Simulation summary

When Sc4GeBiSe2 (P2/m) is calculated with r2SCAN, the 400–700 nm absorption cross section per volume of a sphere in water in the small-particle limit is 15 μm²/μm³ and the 700–1350 nm absorption cross section per volume of a sphere in water in the small-particle limit is 5.7 μm²/μm³.

When Bi3InTe6 (No. 160) (at a temperature of 300 K) is calculated with r2SCAN+rVV10, the wavenumber below which vibrational modes carry 50% of the heat current is 25 1/cm and the wavenumber below which vibrational modes carry 90% of the heat current is 85 1/cm.

When La2EuS4 (I-42d) is calculated with r2SCAN, the Eu magnetic moment is 6.79 μB.

When Ca2CoSn8 (P4/mmm) is calculated with r2SCAN, the principal EFG component Vzz at the Ca site is 0.61 ×10²¹ V/m², the calcium electric field gradient (EFG) asymmetry parameter is 0.00, the Ca quadrupolar coupling constant CQ (absolute value) is 0.604 MHz, the Ca NQR frequency ν_NQR (highest line) is 0.129 MHz, the principal EFG component Vzz at the Co site is 0.18 ×10²¹ V/m² and the cobalt electric field gradient (EFG) asymmetry parameter is 0.00.